Calculated properties

compound  symmetry  theory  mean electronic relative permittivity  long-wavelength refractive index (mean over directions)  birefringence (extraordinary less ordinary index)
HfZrGe$_2$O$_8$  I$\bar{4}$m2  DFT (PBEsol)  4.446  2.108  0.118